With HSE, we obtain for C on N's site next to interstitial H in BN (F-43m) (remark: shallow levels aren't counted) a highest stable charge of 0 e and a lowest stable charge of -2 e.